Calculated properties

Within DFT-r2SCAN, Nb3Cu2N [P4132, No. 213] is found to have a shear modulus μ of 105 GPa, an E of 270 GPa, a Poisson ratio of 0.29, a mass density of 8.53 g/cm³, a bulk modulus of 215 GPa and a universal elastic anisotropy index of 0.07.

Within DFT-r2SCAN, Au5Zn4Bi [P4/mmm] is found to have a resistivity × MFP, worst axis of 16.4 ×10⁻¹⁶ Ω m².